Computed values

| crystal | symmetry | method | result |
|---|---|---|---|
| BaBi2V2O9 | Cmc21, #36 | PBE+U | unit cell volume (Z = 4) 900.5 Å³ |
| ordered ZnSe0.5Te0.5 | P3m1, #156 | DFT-LDA | unit cell volume (4 atoms) 97.05 Å³ |